Computed values

Sc2InGaN4 in R-3m, #166 was studied in PBEsol, where its entropy at 298.15 K equals 154.40 J/(mol K).
Experimentally, CrN (Fm-3m) has a standard entropy of 37.4 J/(mol K) (298 K). Within r²SCAN, CrN in P-6m2, #187 is found to have an entropy at 298.15 K of 24.34 J/(mol K).
Within PBEsol, GaAlSb2 in P3m1, #156 is found to have an entropy at 298.15 K of 145.16 J/(mol K).
Mg4SiGe in R-3m, #166 was studied in PET-OMAD-S (machine-learned potential), where its entropy at 298.15 K equals 168.90 J/(mol K).
AuAg in P-6m2, #187 was studied in PET-OMAD-S (machine-learned potential), where its entropy at 298.15 K equals 89.04 J/(mol K).
Within PBEsol, BaCuP in P-6m2, #187 is found to have an entropy at 298.15 K of 109.44 J/(mol K).
CsMg4As3 in P4/mmm, #123 was studied in r²SCAN, where its entropy at 298.15 K equals 275.44 J/(mol K).
InSiP in R3m, #160 was studied in r²SCAN, where its entropy at 298.15 K equals 80.97 J/(mol K).